tetragonal CaLi2SiSe4 (space group I-42m, #121) was studied in DFT-r2SCAN, where its mean Bader charge on lithium atoms equals 0.89 e, its mean Bader charge on calcium atoms equals 1.56 e, its mean Bader charge on silicon atoms equals 2.28 e and its mean Bader charge on selenium atoms equals -1.40 e.
Within DFT-r2SCAN, orthorhombic Zn7Ag5Ca (space group Imm2, #44) is found to have a formation energy from the elements of -0.08 eV per atom.
Interstitial O in NbCuSi (space group Pnma) was studied in DFT-r2SCAN, where its binding energy of an extra oxygen atom to the host lattice equals 0.60 eV, its partial atomic volume of a single added O atom equals 9.3 Å³ and its total magnetic moment of the cell with one extra O atom relative to the pristine cell equals 0.00 μ_B.
Within DFT-HSE06, cubic CrW3 (space group Fm-3m, #225) is found to have a compression modulus of 311 GPa.
orthorhombic K4Sb3 (space group Cmcm, #63) was studied in r2SCAN+rVV10, where its imaginary dielectric function ε2 (interband only) at 0.5 eV equals 0.70, its imaginary dielectric function ε2 (interband only) at 0.75 eV equals 1.6, its imaginary dielectric function ε2 (interband only) at 1 eV equals 5.9, its imaginary dielectric function ε2 (interband only) at 1.25 eV equals 2.4, its imaginary dielectric function ε2 (interband only) at 1.5 eV equals 0.75 and its imaginary dielectric function ε2 (interband only) at 2 eV equals 5.2.
monoclinic AgB2PO6 (space group C2/c, #15) was studied in r2SCAN+rVV10, where its electron band mass equals 0.94 mₑ.
Within DFT-r2SCAN, triclinic Rh2ZnCuLa4O12 (space group P-1, #2) is found to have a net magnetization of 0.15 μB per atom.
orthorhombic Ru3MoV4 (space group Pmmm, #47) was studied in DFT-r2SCAN, where its electric field gradient Vzz at Mo equals -6.91 ×10²¹ V/m², its EFG asymmetry parameter η at the Mo site equals 0.11, its absolute value of eQV_zz/h at the molybdenum nucleus equals 3.68 MHz and its Mo NQR frequency ν_NQR (highest line) equals 1.10 MHz.
Within PBEsol+SOC, tetragonal Rh4Pt (space group I4/m, #87) is found to have a density of states N(E) averaged over approximately EF ± 0.2 eV of 1.425 states/eV per atom.
Within DFT-r2SCAN, tetragonal Sn4Cu3PdLa2 (space group P-4m2, #115) is found to have a Drude plasma frequency of 4.28 eV, a vF,rms of 5.89 ×10⁵ m/s, a ρλ of 16.7 ×10⁻¹⁶ Ω m², a lowest Drude plasma frequency of 3.49 eV, a largest intraband plasma frequency of 4.62 eV and an electrical resistivity times electron mean free path (ρ·λ) for transport along the best axis of 14.4 ×10⁻¹⁶ Ω m².
P-3m1 PtTe2(0001) on P4/mcc TaTe4(100) was studied in r2SCAN+rVV10, where its W_sep equals 0.389 J m⁻², its shortest interatomic distance across the interface equals 3.36 angstrom and its contact potential across the interface equals -0.453 eV.
Within r2SCAN+rVV10+SOC, the W_V defect in trigonal VTa5CN5 (space group P3m1, #156) (1 in 4) is found to have a density of states N(E) averaged over approximately EF ± 0.4 eV of 0.219 states/eV per atom.